Q: What does PBEsol+DMFT at 600 K with a fixed double counting give for Ba₈Cu₃Nb₅O₂₄ in Amm2 (double counting: fixed, bands: pbesol, kelvin: 600)?
A: The relative DMFT spectral weight of the magnetic ions at the poorer gap edge (taken as 0 for no gap or a gap set by a wide band) is 0.00 %.

Task: estimate the r²SCAN+rVV10 result for Mg₂Al₂S₅ in P3̄m1 (at T = 300 K).
Answer: median vg of heat-carrying phonons along the direction of lowest κ 1.7 km s⁻¹ and median heat-carrier lifetime in the least thermally conductive direction 53 ps